crystal & space group & theory & result \\
\hline
tetragonal N$_{4}$NbZr$_{3}$ & I4/mmm & PBEsol & volume of the conventional unit cell 183.2 Å³; number of atoms in the cell 16; volume per atom 11.45 Å³ \\
tetragonal AuHfZr$_{2}$ & P4/mmm & r2SCAN & volume of the unit cell 85.09 Å³; number of formula units Z 1 \\
FeCoIn & I4mm & r2SCAN & conventional cell volume (6 atoms) 87.18 Å³ \\
MoZn2Ga & P4/mmm & r2SCAN & volume of the unit cell (Z = 1) 57.06 Å³ \\
alpha-Al & - & OFR2 & cell volume V (4 atoms) 63.46 Å³ \\
tetragonal CuPt$_{2}$W & P4/mmm & r2SCAN & unit cell volume 57.48 Å³; number of formula units Z 1 \\
cubic AuK$_{3}$O & Pm$\bar{3}$m & MACE-MPA-0 (machine-learned potential) & volume of the unit cell 146.3 Å³; number of formula units Z 1 \\
orthorhombic Fe$_{2}$MnSe$_{4}$ & Pban & r2SCAN+rVV10 & unit cell volume 343.3 Å³; number of formula units Z 2 \\